Simulation summary

Crystal, Symmetry, Case, Theory, Remark, Result
orthorhombic Ni3IrO5, "Pmn2_1, #31", -, r2SCAN+U, -, magnetic moment 0.0 μ_B/atom
triclinic Cs5Tl2Br12, "P-1, #2", -, r2SCAN+rVV10, -, calculated bandgap energy 1.1 eV
trigonal Fe2RhO, "P3m1, #156", -, r2SCAN meta-GGA, -, incompressibility K 144 GPa
InP0.967N0.033, "P6_3mc, #186", statistically disordered mixed crystal, r2SCAN+rVV10, -, average In–P nearest-neighbor distance 2.55 angstrom; average In–N nearest-neighbor distance 2.23 angstrom
GdCu2Sn2, P4/nmm, -, r2SCAN meta-GGA, -, density of states at the Fermi energy 0.30 per eV per atom
rhombohedral SrAg6F8, "R-3, #148", p-type carriers, r2SCAN + spin-orbit coupling, "The undoped crystal's own electrons and holes change the coefficient by 10 μV/K or more up to 10¹⁸ per cm³ at 600 K and up to 10¹⁹ at 900 K, and the second set's often at heavier doping and lower temperature too. Those values, of which some even have their sign reversed, hang on the gap, and on giving electrons and holes the same relaxation time. r2SCAN usually makes a gap too narrow. HSE06 gives these bands a gap of 2.39 eV; The holes are so heavy that they may hop rather than move in bands, which the calculation assumes", maximum PF/τ at 300 K 2.2 ×10¹⁰ W/(m K² s); maximum PF/τ at 600 K 3.6 ×10¹⁰ W/(m K² s); maximum PF/τ at 900 K 4.5 ×10¹⁰ W/(m K² s)
PbY2I2, R-3m, -, r2SCAN+rVV10, -, average electron effective mass 0.40 m0
hexagonal Mg3Rh2PdSn3, "P-62m, #189", -, r2SCAN meta-GGA, -, compression modulus 105 GPa
"TiSi on Si(110), with segregated In", -, -, r2SCAN meta-GGA, -, energy per unit interface area 1.34 J/m²
triclinic NbPtS2TeSe, "P1, #1", -, r2SCAN+D3(BJ), -, cell length a 6.869 angstrom; length of lattice vector b 7.095 angstrom; length of lattice vector c 7.104 angstrom; crystallographic density Dx 7.054 g cm⁻³; mean nearest-neighbour distance 2.464 angstrom
1L-PtTeSe/1L-PdS2, -, -, HSE06 with r2SCAN's spin-orbit shift, -, calculated band gap of the bottom layer 2.21 eV; calculated band gap of the top layer 1.13 eV
Sr6BiFe(BO3)6, R-3, -, r2SCAN+U and HSE06, -, strongest infrared line wavenumber 1175 cm-1; highest infrared intensity among the vibrational modes 8479 km/mol; sum of infrared (IR) band intensities 26442 km/mol; highest infrared-active longitudinal optical mode frequency 1352 cm-1
rhombohedral RbBe2VF8, "R-3, #148", -, r2SCAN + spin-orbit coupling, -, spin magnetization 0.14 T
rhombohedral Ga3AlO6, "R-3, #148", "point defect H_i, in the growth environment that most promotes this defect", r2SCAN with HSE06 band edges, -, defect formation energy at mid-gap 0.72 eV
orthorhombic Bi2CuMnS5, "Cmc2_1, #36", -, r2SCAN meta-GGA, -, minimum copper–sulfur bond distance d_min 2.25 angstrom; minimum manganese–sulfur bond distance d_min 2.41 angstrom; minimum bismuth–sulfur bond distance d_min 2.58 angstrom
triclinic In2CrF6, "P-1, #2", evaluated at temperature T = 300 K, r2SCAN+U, -, cutoff frequency for 50% of the phonon heat transport 48 cm-1; cutoff frequency for 90% of the phonon heat transport 262 cm-1